Calculated properties

We ran r2SCAN+U on La2MgMoO6 (space group P-1, triclinic) and found that its nearest neighbours (Mo–O) is 2.00 Å, its nearest neighbours (Mg–O) is 2.05 Å and its nearest neighbours (La–O) is 2.39 Å.